{"formula": "AlP5N5As", "sg": "P-6m2", "xc": "r2SCAN+D3(BJ)", "reflectance at 589 nm [%]": 49.20, "real part of the complex refractive index at 589 nm": 2.875, "extinction coefficient at 589 nm": 2.761, "real part of the complex refractive index at 193 nm": 1.518, "extinction coefficient at 193 nm": 1.891}
{"formula": "PdFe₄Co₄Ni", "sg": "P4mm", "xc": "GGA-PBEsol", "reflectance at 589 nm [%]": 61.43, "real part of the complex refractive index at 589 nm": 3.434, "extinction coefficient at 589 nm": 3.994, "real part of the complex refractive index at 193 nm": 1.359, "extinction coefficient at 193 nm": 1.817}
{"formula": "IrPb₂", "sg": "Fm-3m", "xc": "AM05", "reflectance at 589 nm [%]": 71.20, "real part of the complex refractive index at 589 nm": 2.252, "extinction coefficient at 589 nm": 4.550, "real part of the complex refractive index at 193 nm": 1.201, "extinction coefficient at 193 nm": 2.061}
{"formula": "Ti2PSb", "sg": "P63/mmc", "case": "-1% uniaxial strain along [11-20]", "xc": "LAK", "reflectance at 589 nm [%]": 42.58, "real part of the complex refractive index at 589 nm": 3.173, "extinction coefficient at 589 nm": 2.166, "real part of the complex refractive index at 193 nm": 1.787, "extinction coefficient at 193 nm": 2.314}
{"formula": "Hf₂C", "sg": "Pnma", "xc": "GGA-PBEsol", "reflectance at 589 nm [%]": 42.01, "real part of the complex refractive index at 589 nm": 2.526, "extinction coefficient at 589 nm": 2.234, "real part of the complex refractive index at 193 nm": 2.030, "extinction coefficient at 193 nm": 1.696}
{"formula": "Hf₄SnC₂As", "sg": "P-6m2", "xc": "r²SCAN", "reflectance at 589 nm [%]": 49.38, "real part of the complex refractive index at 589 nm": 3.021, "extinction coefficient at 589 nm": 2.776, "real part of the complex refractive index at 193 nm": 1.897, "extinction coefficient at 193 nm": 2.031}